First-principles data

| formula | symmetry | theory | result |
|---|---|---|---|
| In3GaO6 | R3 | PBE | volume of the conventional unit cell (hexagonal axes) 371.1 Å³; number of atoms in the cell 30 |
| orthorhombic IrAg₂Zn₈ | Immm | r2SCAN | volume of the conventional unit cell (Z = 2) 326.9 Å³; volume per atom 14.86 Å³ |
| Bi2Si3O9 | P63/m | PBE+D3(BJ) | unit-cell volume (Z = 2) 388.1 Å³ |
| monoclinic La₅Os₂O₁₂ | C2/m | r2SCAN | unit cell volume 576.5 Å³; number of atoms in the cell 38; volume per atom 15.17 Å³ |
| trigonal ordered K₀.₅Li₀.₅S | P3m1 | PBE | volume of the unit cell 397.7 Å³; number of atoms in the cell 16 |
| tetragonal W₂Ni₄Al₃Ge₃ | I4/mmm | HSE06 | unit cell volume (24 atoms) 312.8 Å³ |
| MnP-type WP | Pnma | PBE | unit cell volume (8 atoms) 117.6 Å³ |
| Mg3HgZn4S8 | P3m1 | SevenNet-l3i5 (machine-learned potential) | volume of the unit cell 354.4 Å³; number of formula units Z 1; volume per atom 22.15 Å³ |
| KLiNb2O6 | R32 | MS2 | unit cell volume (hexagonal axes) 358.8 Å³; number of formula units Z 3 |
| PbFeO(BO3) | Pnma | B3LYP | unit cell volume (Z = 4) 373.5 Å³; volume per atom 13.34 Å³ |
| monoclinic C₂₀H₈N₂S₄ | P2₁ | optPBE-vdW | unit cell volume 836.5 Å³; number of atoms in the cell 68 |
| tetragonal CsTi₅₀ | I4/m | PBEsol | unit cell volume (Z = 2) 1730 Å³ |